Calculated properties

Formula	Symmetry	Functional	Result
CuIr	#194	DFT-r2SCAN	unit cell volume (16 atoms) 209.8 Å³
S2Sc2Se	#119	SevenNet-0 (machine-learned potential)	cell volume (Z = 2) 244.4 Å³